Simulation summary

Within r2SCAN+rVV10, Rb3BaCe2S6 [C2/m] is found to have a total magnetic moment per atom of 0.00 μB/atom.
Cr7C3 [Pnma] was studied in r2SCAN-L, where its total magnetic moment per atom equals 0.00 μB/atom.